Calculated properties

Task: estimate the DFT-r2SCAN result for NdBN2 (R-3c, #167).
Answer: unit cell volume (hexagonal axes, 72 atoms) 885.6 Å³